Computed values

According to r²SCAN, monoclinic SrMnOSe (P2₁/m, no. 11) (calculated at 300 K) has a frequency at which the normalised accumulated lattice thermal conductivity reaches 50% of 45 cm-1 and a frequency at which the normalised accumulated lattice thermal conductivity reaches 90% of 115 cm-1. According to HSE06+SOC, hole-type charge carriers in rhombohedral CaMgS₂ (R3̄m, no. 166) has a Seebeck coefficient at 600 K and a carrier concentration of 1e+18 cm⁻³ of 617 uV/K, a Seebeck coefficient at 600 K and a carrier concentration of 1e+19 cm⁻³ of 421 uV/K, a Seebeck coefficient at 600 K and a carrier concentration of 1e+20 cm⁻³ of 244 uV/K and a Seebeck coefficient at 600 K and a carrier concentration of 1e+21 cm⁻³ of 114 uV/K.